We ran DFT-r2SCAN on Ti2InGa [P4/mmm] and found that its conventional cell volume is 68.78 Å³, its number of formula units Z is 1 and its volume per atom is 17.20 Å³. When HgMn2UO6 [#146] is calculated with r2SCAN+U+rVV10, the volume of the unit cell (hexagonal axes) is 394.8 Å³ and the number of atoms in the cell is 30. When CaCu4Ga [#187] is calculated with DFT-r2SCAN, the cell volume V is 91.86 Å³, the number of atoms in the cell is 6 and the volume per atom is 15.31 Å³. When RuC2O2Cl2 [#15] is calculated with DFT-r2SCAN, the conventional cell volume (28 atoms) is 544.9 Å³. When Ta16CdC8As7 [P-6m2] is calculated with DFT-r2SCAN, the unit-cell volume is 458.2 Å³ and the number of formula units Z is 1. When half-Heusler LiZnP is calculated with DFT-PBEsol, the cell volume (Z = 4) is 182.7 Å³. When CsLaHf2Se6 [#187] is calculated with PET-OMat-S (machine-learned potential), the cell volume V (Z = 1) is 279.8 Å³. We ran r2SCAN+rVV10 on Zn2(CO3)S [#33] and found that its unit cell volume (Z = 4) is 376.9 Å³ and its volume per atom is 13.46 Å³. When Au4Ca4BiSb3 [#215] is calculated with DFT-PBEsol, the volume of the unit cell is 305.9 Å³ and the number of atoms in the cell is 12. When SbAsTe3 [P1] is calculated with HSE06+D3, the conventional cell volume is 149.4 Å³ and the number of formula units Z is 1. When UTi [#191] is calculated with DFT-r2SCAN, the volume of the conventional unit cell is 217.4 Å³ and the number of atoms in the cell is 12. We ran DFT-r2SCAN on Nb [#194] and found that its unit cell volume is 224.7 Å³ and its number of atoms in the cell is 12. When PtLiZn [#107] is calculated with r2SCAN-L, the unit-cell volume (6 atoms) is 83.00 Å³ and the volume per atom is 13.83 Å³. We ran r2SCAN+rVV10 on Ru3Ni [#25] and found that its volume of the unit cell (Z = 1) is 50.94 Å³. We ran DFT-PBEsol on Pd3Al [#221] and found that its cell volume V is 57.19 Å³ and its number of formula units Z is 1. When φ-AgIn2 [#140] is calculated with DFT-r2SCAN, the unit-cell volume (Z = 4) is 269.6 Å³. When MnRuAuAl [#216] is calculated with AM05, the volume of the unit cell (16 atoms) is 226.6 Å³. We ran PET-MAD-S 1.6 (machine-learned potential) on La4Ir8Si7Ge [#121] and found that its unit cell volume is 709.5 Å³ and its number of atoms in the cell is 40. We ran r2SCAN+rVV10 on Zn2NBr [#33] and found that its unit cell volume is 282.1 Å³ and its number of formula units Z is 4. We ran DFT-PBEsol on Ta3Pd [Pm-3n] and found that its cell volume is 135.5 Å³ and its number of atoms in the cell is 8. When YAsTe [#62] is calculated with DFT-PBEsol, the volume of the conventional unit cell is 288.9 Å³, the number of atoms in the cell is 12 and the volume per atom is 24.08 Å³. We ran r2SCAN+rVV10 on LaGaTe2 [Pmc21] and found that its unit cell volume is 496.8 Å³, its number of formula units Z is 4 and its volume per atom is 31.05 Å³. When PbSeS [P4/mbm] is calculated with SevenNet-l3i5 (machine-learned potential), the unit cell volume is 313.2 Å³ and the number of atoms in the cell is 12. When V2Pb [I4/mmm] is calculated with r2SCAN-L, the unit cell volume is 100.6 Å³ and the number of formula units Z is 2. We ran optB88-vdW on HfTa2C3 [Immm] and found that its volume of the conventional unit cell (Z = 2) is 137.7 Å³. We ran SevenNet-l3i5 (machine-learned potential) on ScTi4Ir5 [#123] and found that its unit-cell volume is 155.5 Å³ and its number of atoms in the cell is 10. We ran DFT-PBE on brucite (Mg(OH)2) and found that its unit-cell volume (Z = 1) is 42.60 Å³. We ran PET-OMAD-S+D3(BJ) (machine-learned potential) on PbHg2BeTe4 [#160] and found that its unit-cell volume (hexagonal axes, 24 atoms) is 769.3 Å³. We ran DFT-r2SCAN on Li2NiF4 [Cmmm] and found that its cell volume is 141.1 Å³ and its number of atoms in the cell is 14. We ran DFT-r2SCAN on NaBa2Au3 [#65] and found that its unit cell volume is 349.7 Å³, its number of atoms in the cell is 12 and its volume per atom is 29.14 Å³. We ran MACE-MPA-0 (machine-learned potential) on Sr2AlO3H [#107] and found that its conventional cell volume (Z = 2) is 185.2 Å³. We ran MACE-MPA-0 (machine-learned potential) on cubic perovskite PbHfO3 and found that its unit-cell volume is 71.89 Å³ and its number of atoms in the cell is 5.